Computed values

| Compound | Symmetry | Theory | Remark | Total magnetization [μB per formula unit] |
|---|---|---|---|---|
| Ti₂V₄O₉ | P3̄c1, #165 | r2SCAN+U | - | 0.00 |
| Zr₄NiSi | P4/mcc, #124 | DFT-r2SCAN | - | 0.67 |
| Sr₂ZrRuO₆ | I4/m, #87 | DFT-PBEsol | another spin order may be lower | 2.00 |
| Fe₂Ga₅ | P4/mbm, #127 | DFT-r2SCAN | - | 0.00 |
| HfNi₄Cd | F4̄3m, #216 | DFT-r2SCAN | - | 0.00 |
| Co₄Zr₄Ge₇ | I4/mmm, #139 | DFT-PBE | - | 0.00 |
| Li₂HfMoO₆ | R3, #146 | r2SCANh | - | 0.00 |
| Rb₂TlAgCl₆ | Fm3̄m, #225 | r2SCAN+rVV10 | - | 0.00 |